Formula	Space group	Case	Functional	Remark	Result
TlPb2Cl5	P2_1/c, #14	-	r2SCAN+rVV10 and r2SCAN	-	position of the strongest infrared absorption band 81 cm^-1; maximum IR mode intensity 318 km/mol; total infrared absorption intensity 1864 km/mol; highest infrared-active longitudinal optical mode frequency 226 cm^-1
anhydrite II (CaSO4)	-	Y incorporated on the Ca sublattice (Y_{Ca}), under the most favorable growth conditions for the defect	r2SCAN with HSE06 band edges	-	formation energy in the +1 charge state with the Fermi level at the valence band maximum -3.40 eV; formation energy in the 0 charge state with the Fermi level at the valence band maximum 2.88 eV; formation energy in the -1 charge state with the Fermi level at the valence band maximum 7.21 eV; formation energy in the -3 charge state with the Fermi level at the valence band maximum 19.38 eV
Na(100)/ZrGe2(001), fit 3	-	-	r2SCAN+rVV10	-	work of separation W_sep 0.930 J/m²; minimum atom–atom distance between film and substrate 2.76 Å; contact potential difference V_CPD -1.61 eV
TlScF6	R-3, #148	+2.4% [0001] uniaxial strain	TM	-	ΔE vs. the undeformed cell 0.980 meV per atom; uniaxial stress (+ tensile, − compressive) 1.048 GPa
Ni2FeGeO6	P1, #1	-	r2SCAN+U	-	shortest Ge–O distance 1.83 Å; shortest Ni–O distance 1.91 Å; shortest Fe–O distance 1.92 Å
Ca2ZnN2	I4/mmm, #139	Zn vacancy defect (Vac_{Zn})	r2SCAN with HSE06 band edges	-	(3+/2+) triple donor level above the valence band 0.07 eV; (3+/2+) triple donor level below the conduction band 1.57 eV; (2+/+) double donor level above the valence band 1.15 eV; (2+/+) double donor level below the conduction band 0.50 eV
NpI3	P6_3/m, #176	-	HSE06+SOC	not the ground state	largest atomic spin magnetic moment 3.645 μB; maximum absolute local orbital moment 5.530 μB
Pt4ZnAl3	I4/mmm	-	r2SCAN	-	density of electronic states at εF 0.30 per eV per atom
Zn2NiSi	P6_3/mmc, #194	-	r2SCAN	-	ρ_calc 6.890 g/cc; mean NN distance 2.412 Å; length of lattice vector a 3.953 Å; cell length c 7.750 Å; average distance from the Zn site to its 11 nearest neighbors 2.619 Å
Li6CuB4O10	P-1, #2	-	r2SCAN	-	Js 0.059 T
C20H40CuN6O8	P-1, #2	-	r2SCAN+rVV10	-	shortest N–Cu distance 2.01 Å
NaRhS2	R-3m, #166	-	r2SCAN	-	me* 0.31 m0